{"formula": "monoclinic AgBSe2", "sg": "P21", "xc": "r2SCAN+rVV10", "electric field gradient V_zz at Ag [×10²¹ V/m²]": 11.6, "η_Q(Ag)": 0.17, "electric field gradient V_zz at B [×10²¹ V/m²]": 1.77, "η_Q(B)": 0.50, "modulus of the boron nuclear quadrupole coupling e²Qq/h [MHz]": 1.73, "highest-frequency B NQR line [MHz]": 0.903}
{"formula": "BaRhPdSb2", "sg": "P4/nmm", "xc": "DFT-r2SCAN", "Ba 5d partial density of states at the Fermi level per eV per Ba atom": 0.44, "Rh 4d partial density of states at the Fermi level per eV per Rh atom": 0.55, "Pd 4d partial density of states at the Fermi level per eV per Pd atom": 0.36, "Sb 5s partial density of states at the Fermi level per eV per Sb atom": 0.047, "Sb 5p partial density of states at the Fermi level per eV per Sb atom": 0.49}
{"formula": "orthorhombic Ga2AlN3", "sg": "Imm2", "case": "H interstitial", "xc": "r2SCAN with HSE06 band edges", "E(+1/-1) - E_VBM [eV]": 2.79, "E_CBM - E(+1/-1) [eV]": 0.98}
{"formula": "stillwellite-type PrGeBO5", "sg": "P31", "xc": "r2SCAN+rVV10", "compression modulus [GPa]": 151}
{"formula": "monoclinic ordered CdSe0.2S0.8", "sg": "P21", "xc": "r2SCAN+rVV10", "compression modulus [GPa]": 61}
{"formula": "LiTa3O8", "sg": "C2/c", "case": "interstitial H", "xc": "DD-RSH-CAM", "ZPL energy for hole capture by the 0 charge state [eV]": 5.51, "reorganisation energy λ for hole capture by a centre of charge 0 [eV]": 0.67, "avg. phonon energy (h⁺ capture at q = 0) [meV]": 99, "lower bound to the Huang-Rhys S factor for hole capture at a centre in charge state 0": 6.7, "classical energy barrier for hole capture by multiphonon emission at charge 0 [eV]": 8.83, "luminescence band maximum for radiative capture of a hole by the defect with charge 0 [eV]": 4.85}
{"formula": "monoclinic BaBeSiO4", "sg": "Cm", "xc": "r2SCAN, Reuss's bound at 300 K", "r2SCAN-calculated K_Reuss at 300 K [GPa]": 89.0}
{"formula": "Ca2Ta2O7", "sg": "Fd-3m", "xc": "DFT-r2SCAN", "highest principal lattice thermal conductivity (LTC) at 300 K from an r2SCAN phonon BTE calculation [W/mK]": 3.25}
{"formula": "orthorhombic ordered Cd0.5Zn0.5Se0.5Te0.5", "sg": "I212121", "case": "neutral vacant Te site (site 2 of 2), 32-atom host supercell, chemical potentials taken from the elemental phases", "xc": "SCAN+rVV10", "remark": "doubtful: it includes the strain energy of another functional's geometry", "defect formation enthalpy ΔH_f [eV]": 2.9}
{"formula": "gold (111)/1L-arsenene", "xc": "r2SCAN+rVV10", "unrelaxed work of adhesion [J m-2]": 0.913, "interlayer distance [Å]": 2.54, "contact work function [eV]": 5.16, "vacuum level shift on adding the 2D layer [eV]": -0.794}
{"formula": "hexagonal NbPdGe", "sg": "P63/mmc", "xc": "DFT-r2SCAN", "D_calc [g/cm3]": 9.504, "mean nearest-neighbor separation [Å]": 2.640, "lattice parameter a [Å]": 4.347, "cell parameter along the c axis [Å]": 5.806, "⟨d_NN⟩ (Ge site, 11-fold coordination) [Å]": 2.794}
{"formula": "monoclinic LiSn(CO3)(PO4)", "sg": "P21/m", "xc": "DFT-r2SCAN", "energy above hull (E_hull) [meV atom⁻¹]": 48, "E_coh [eV atom⁻¹]": 5.22, "D_calc [g/cm3]": 3.36, "formation energy with SOC [eV atom⁻¹]": -1.974}
{"formula": "monoclinic Na2Pb3NpSe6", "sg": "C2/m", "xc": "r2SCAN+rVV10", "E_coh [eV atom⁻¹]": 3.83, "D_calc [g/cm3]": 6.98, "formation energy with SOC [eV atom⁻¹]": -1.048}
{"formula": "hexagonal Y3PtZn3Si2", "sg": "P-62m", "xc": "DFT-r2SCAN", "plasma energy ħω_p [eV]": 2.78, "root-mean-square Fermi velocity [×10⁵ m/s]": 3.57, "interconnect figure of merit ρλ [×10⁻¹⁶ Ω m²]": 25.9, "lowest plasma frequency ω_p [eV]": 2.72, "Drude plasma energy (maximum over directions) [eV]": 2.90, "ρ × λ (best axis) [×10⁻¹⁶ Ω m²]": 25.8}
{"formula": "3R-MoSeS", "sg": "R3m", "case": "Nb on Mo's site", "xc": "r2SCAN+rVV10 with HSE06 band edges", "E(0/-1) - E_VBM [eV]": 0.08, "E_CBM - E(0/-1) [eV]": 1.30}
{"formula": "P2/c zinc tungstate (010)/I-42d silica (001) interface", "xc": "r2SCAN+rVV10 with HSE06 band edges", "valence band lineup (ZnWO4 measured from SiO2) [eV]": -0.06, "conduction band lineup (ZnWO4 measured from SiO2) [eV]": -3.54}